{"compound": "CaF6Nb", "space_group": "P-1, No. 2", "method": "r2SCAN and HSE06", "total (electronic + ionic) dielectric constant": 5}
{"compound": "FeNbTe3", "space_group": "P21/m, No. 11", "method": "PBEsol+U", "total (electronic + ionic) dielectric constant": 30}
{"compound": "Br3Fr2I2K3", "space_group": "C2/m, No. 12", "method": "r²SCAN", "total (electronic + ionic) dielectric constant": 6}
{"compound": "AuClI2K4", "space_group": "P2/m, No. 10", "method": "GGA-PBEsol", "total (electronic + ionic) dielectric constant": 6}